Computed values

Crystal  Space group  Functional  Result
orthorhombic Li7V2O2Cl9  Immm, #71  r2SCAN+U+rVV10  unit cell volume 659.2 Å³; number of formula units Z 2
FrRbNa2OBr2  I4mm  r²SCAN  unit cell volume (Z = 2) 423.8 Å³
monoclinic Sc3In2N5  C2/m, #12  PBEsol  unit cell volume 235.1 Å³; number of formula units Z 2; volume per atom 11.75 Å³
NaCl-type NaH  -  SCAN  unit cell volume 106.8 Å³; number of atoms in the cell 8
trigonal Co2AlSi2  P-3m1, #164  r2SCAN-L  unit cell volume 60.59 Å³; number of atoms in the cell 5
monoclinic MnFe4PtNi2  Cm, #8  PBEsol  unit cell volume (Z = 2) 190.2 Å³
hexagonal Hf3Al3C5  P63/mmc, #194  PBEsol  unit cell volume 258.2 Å³; number of atoms in the cell 22
orthorhombic CdZnS2  Pmn21, #31  PET-OMAD-S (machine-learned potential)  unit cell volume 174.5 Å³; number of formula units Z 2
vacancy-ordered double perovskite Rb2SeBr6  -  PBEsol  unit cell volume 1147 Å³; number of atoms in the cell 36; volume per atom 31.87 Å³
trigonal NiPtBi2  P-3m1, #164  r²SCAN  unit cell volume 84.71 Å³; number of formula units Z 1
tetragonal LiTi2Ir4  P4/mmm, #123  r²SCAN  unit cell volume 103.9 Å³; number of atoms in the cell 7
tetragonal La3AlO  P4/mmm, #123  LAK  unit cell volume (Z = 1) 131.6 Å³
orthorhombic Al3BAs2P2  Fmm2, #42  PET-OMat-S (machine-learned potential)  unit cell volume (32 atoms) 624.1 Å³
monoclinic Mg2ZnHgTe4  Pm, #6  PBEsol  unit cell volume 257.9 Å³; number of atoms in the cell 8; volume per atom 32.24 Å³
tetragonal AlIn2GaP4  P-42m, #111  CHGNet 0.3.0 (machine-learned potential)  unit cell volume 184.2 Å³; number of atoms in the cell 8
monoclinic La8Al2Ge  C2/m, #12  PET-OMAD-S (machine-learned potential)  unit cell volume (Z = 2) 637.8 Å³